DFT results

At the r²SCAN+rVV10 level, the (210) surface of Mg3CdSe4 (space group P-43m) (ending in half a plane of MgCd over 2 Se) shows a surface formation energy of 0.8 J/m^2.